BiI3-type VBr3 / optB88-vdW / sliding energy barrier 1.23 meV/Å^2 / sliding barrier ΔE_slide (larger value if there are two inequivalent gaps) 1.23 meV/Å^2
AlHS (Pnnm, No. 58) / r²SCAN+D4 / sliding energy barrier 3.65 meV/Å^2 / sliding barrier ΔE_slide (larger value if there are two inequivalent gaps) 3.65 meV/Å^2